- AgNi5Sn2 (Pm, No. 6): DFT-PBE volume of the conventional unit cell (8 atoms) 113.7 Å³, volume per atom 14.21 Å³
- Bi2As2STe5 (R3m, No. 160): DFT (LDA) volume of the conventional unit cell (hexagonal axes, 30 atoms) 850.1 Å³
- Co2Pt3Cd (P4/mmm, No. 123): DFT-r2SCAN volume of the conventional unit cell (Z = 1) 87.24 Å³
- monoclinic Li2CO3: DFT-HSE06 volume of the conventional unit cell (Z = 4) 234.7 Å³, volume per atom 9.780 Å³
- MgVO3 (Cmcm, No. 63): PET-OMat-S+D3(BJ) (machine-learned potential) volume of the conventional unit cell 285.0 Å³, number of atoms in the cell 20
- ZrHf3Si3Ge (Pm, No. 6): DFT-PBEsol volume of the conventional unit cell 137.0 Å³, number of formula units Z 1
- FeSi-type RuSi: r²SCAN+rVV10 volume of the conventional unit cell (Z = 4) 103.5 Å³
- Sr3Nb2O8 (R-3m, No. 166): DFT-HSE06 volume of the conventional unit cell (hexagonal axes, Z = 3) 615.4 Å³, volume per atom 15.78 Å³